Simulation summary

According to DFT-r2SCAN, tetragonal Li<sub>2</sub>O<sub>2</sub> (P4<sub>2</sub>/mnm) has a ΔE<sub>f</sub> of -1.48 eV per atom. In experiments on Li2O2 (P63/mmc), the formation enthalpy is -634.3 kJ/mol (298.15 K).
At the DFT-r2SCAN level, tetragonal NbRu<sub>2</sub>Pd (P4/mmm) shows a ΔE<sub>f</sub> of -0.23 eV per atom.
At the BLYP level, tetragonal Ti<sub>2</sub>IrPtNi<sub>2</sub>Tl<sub>2</sub> (P-4m2) (remark: doubtful: it includes the strain energy of another functional's geometry) shows a ΔE<sub>f</sub> of -0.08 eV per atom.
At the r2SCAN+rVV10 level, triclinic CsCeHg<sub>2</sub>Br<sub>8</sub> (P-1) shows a ΔE<sub>f</sub> of -1.29 eV per atom.